Calculated properties

When Mg6PtAu (space group R-3m) is calculated with r2SCAN meta-GGA, the N(EF) with SOC is 0.28 per eV per atom.

When Al2SeTe2 (space group Imm2) is calculated with HSE06 hybrid DFT, the theoretical band-gap energy is 2.70 eV.

We ran r2SCAN+rVV10 on Ag(C2H6N2S)(CN) (space group P-1) and found that its crystallographic density Dx is 2.39 g/cm^3.

When hole carriers in GeSe2Zn (space group P3m1) is calculated with HSE06+SOC, the Seebeck coefficient S at T = 900 K and doping concentration 1e+18 cm⁻³ is 675 μV/K, the Seebeck coefficient S at T = 900 K and doping concentration 1e+19 cm⁻³ is 477 μV/K, the Seebeck coefficient S at T = 900 K and doping concentration 1e+20 cm⁻³ is 283 μV/K and the Seebeck coefficient S at T = 900 K and doping concentration 1e+21 cm⁻³ is 115 μV/K.

We ran r2SCAN meta-GGA on the (11-20) surface of BeHgZn2S4 (space group R3m) (5.6 Å film) and found that its surface energy is 0.39 J/m2.

We ran r2SCAN meta-GGA on BaIn2LaPd4 (space group P-6m2) and found that its unscreened free-carrier plasma energy ħω_p is 4.54 eV, its unscreened plasma energy (minimum over polarisation directions) is 2.60 eV, its lowest volume plasmon energy Ep is 9.63 eV, its LSPR quality factor −ε′/ε″ (λ = 633 nm) is 0.21, its αs (opaque sample) is 40 % and its visible light transmittance of a 10 nm film is 44 %.

When YRh2 (111) deposited on MoSe2 (0001) is calculated with r2SCAN+rVV10 (remark: this method failed a lab check: work of separation), the ideal work of separation is 1.50 J/m2.

When Ag2AlPd2 (space group I4/mmm) is calculated with PET-OMat-S (machine-learned potential), the volume per atom is 16.0 A^3/atom.

We ran r2SCAN meta-GGA on ScY5 (space group P-62m) and found that its abs. cross section per particle volume (small sphere in water, 400–700 nm) is 18 μm²/μm³ and its abs. cross section per particle volume (small sphere in water, 700–1350 nm) is 6.0 μm²/μm³.

When Al2GaSc9 (space group P4/mmm) is calculated with r2SCAN meta-GGA, the resistivity × MFP, worst axis is 24.1 ×10⁻¹⁶ Ω m² and the spin polarization P of the electric current is 23 %.

We ran r2SCAN meta-GGA on Ca3CoO6 (space group Fm-3m) and found that its maximum site-projected spin moment is 1.521 μ_B.

When Nb3WCo2Ge3 (space group Amm2) is calculated with AM05, the net magnetic moment μ is 0.00 Bohr magnetons per atom.

We ran r2SCAN meta-GGA on Ba3Nb2O18P4 (space group P-1) and found that its shear modulus G is 25 GPa and its E is 65 GPa.

When Mg on Li's site in Rb5LiO2Te (space group P4/mmm) (in the growth that favours it most) is calculated with r2SCAN+rVV10 with HSE06 band edges, the defect formation energy with EF halfway between the VBM and CBM is 1.18 eV.

When the β-Al1.5In0.25Ga0.25O3/β-AlGaO3 heterojunction, pseudomorphic on β-Al1.5In0.25Ga0.25O3(010) is calculated with a dielectric-dependent hybrid+SOC (remark: this method failed a lab check: barrier for holes), the valence band lineup (β-Al1.5In0.25Ga0.25O3 measured from β-AlGaO3) is -0.179 eV.

We ran r2SCAN and r2SCAN+rVV10 on Cd2SSe (space group P-4m2) (remark: signs depend on the cell's orientation) and found that its r51 (ionic) is -0.98 pm/V and its r13 (ionic) is -0.97 pm/V.

When PtTi2O6 (space group P21/c) is calculated with r2SCAN meta-GGA, the crystallographic density Dx is 6.73 g/cm^3, the formation energy ΔEcp relative to the most competing phases is 14 meV atom⁻¹ and the E_coh per atom is 5.98 eV/atom.

When Ga2MgN4Sn (1 0 1) (space group I-42m) (outermost layer half a plane of Mg, subsurface N) is calculated with r2SCAN meta-GGA, the offset of occupied surface levels above the VB edge is 0.52 eV, the depth of empty surface states below the conduction band minimum is 0.22 eV and the directionally averaged tensile surface stress is 0.6 N/m.

When C2Hf3Sn2Ti (space group P3m1) is calculated with r2SCAN meta-GGA, the CIELAB lightness L* is 74, the CIELAB a* is 0.00, the b* (CIELAB color) is -2 and the CIELAB chroma is 2.

When crystalline W3Pt/a-Al2O3, interfacial oxygen 2 nm⁻² is calculated with r2SCAN with HSE06 band edges (remark: a learned potential made the glass; doubtful), the ΦBp is 4.022 eV.

When sodium metagallate (NaGaO2) (space group R-3m) is calculated with r2SCAN meta-GGA, the hydrostatic pressure coefficient of the energy gap is 58.4 meV/GPa, the theoretical dE_g/d ln V is -7.83 eV, the theoretical direct-gap volume deformation potential aV is -7.75 eV and the bulk modulus is 134 GPa.

When Cr6InP (space group Pm-3) (with the lattice vectors of Cr6AlP) is calculated with r2SCAN meta-GGA (remark: doubtful), the average nearest-neighbor distance is 2.143 angstrom and the ⟨dNN⟩ (In site, 12-fold coordination) is 2.564 angstrom.

When Ga3La2Rh4Zn (space group P-4m2) is calculated with r2SCAN meta-GGA, the λ_dip (reflectance) is 650 nm and the dip reflectance is 53 %.

When Cu2CdSiTe4 (001) covered by Pd (100) is calculated with r2SCAN+rVV10 with HSE06 band edges (remark: this method failed a lab check: a barrier's change between two metals on one substrate), the ΦBn is 0.848 eV and the ΦBp is 0.291 eV.

When glassy aluminum silicon yttrium oxide (Al0.405Si0.335Y0.26O1.667) is calculated with a learned potential, the dens. is 3.345 g/cm^3, the atom density is 76.62 atoms/nm³ and the mean cation coordination number is 4.79.

When indium pyrosilicate (In2Si2O7) (space group Fd-3m) (ε_biax = -1% in the (001) plane) is calculated with MACE-MPA-0+D3(BJ) (machine-learned potential), the E_strained − E_unstrained is 2.910 meV atom⁻¹ and the average in-plane normal stress (+ tensile, − compressive) is -4.890 GPa.

When Bi4Cd2GeSn (space group Ama2) is calculated with DFT (PBEsol), the ΔHf is 0.17 eV/atom.

We ran DFT (PBEsol) on PdNiSb (space group F-43m) and found that its wavenumber of the lowest-lying optical phonon at the Brillouin zone centre (negative if imaginary) is 140.6 cm^-1, its electron-phonon coupling strength λ is 0.411 and its electronic mean free path ℓ at 300 K is 7.650 nm.

When Rb3Pm2TmSe6 (space group C2/m) is calculated with r2SCAN+rVV10, the ΔHf is -2.02 eV/atom.

When O3Sn2Sr (space group Pcca) is calculated with r2SCAN+rVV10 shifted to the HSE06 gap, the long-wavelength limit of the optical refractive index n∞ is 2.01, the clamped-ion dielectric permittivity ε(∞) is 4.05, the refractive index at a wavelength of 589 nm is 2.12, the long-wavelength birefringence is 0.146, the birefringence (λ = 589 nm) is 0.200 and the νd is 12.

We ran r2SCAN meta-GGA on Ni4Si2Zr3 (space group P-62m) and found that its shear modulus G is 69.7 GPa, its E is 184 GPa, its ν is 0.32, its crystallographic density Dx is 7.07 g/cm^3, its bulk modulus is 169 GPa and its universal elastic anisotropy index is 1.4.

We ran optB88-vdW on CoMn2Sn (space group F-43m) (ε_biax = -2% in the (111) plane) and found that its D(E) averaged from about 0.2 eV below to about 0.2 eV above EF is 1.364 states/eV per atom and its average band velocity magnitude at EF is 2.043 10⁵ m/s.